First-principles data

[CCSD(T) embedded in RPA+] rhombohedral YOF, F vacancy (v_F) diffusion, singly positive (remark: not checked against measurements): migration barrier for the shortest hop (2.58 Å) = 0.14 eV
[r2SCAN+U] trigonal Li₂Zn₁₁Ni₉Al₂O₂₄ (space group P3̄m1): calculated density = 6.33 g cm⁻³, energy relative to the most stable decomposition products = 72 meV/atom